First-principles data

r2SCAN and r2SCAN+rVV10 gives Sn3GeSe4 (Pm) (remark: signs depend on the cell's orientation) an electronic contribution to the Pockels coefficient r33 of 0.32 pm/V, an electronic contribution to the Pockels coefficient r11 of -0.73 pm/V, an electronic contribution to the Pockels coefficient r62 of -1.78 pm/V, an electronic contribution to the Pockels coefficient r31 of -0.28 pm/V, an electronic contribution to the Pockels coefficient r51 of -0.18 pm/V and an electronic contribution to the Pockels coefficient r23 of -0.42 pm/V.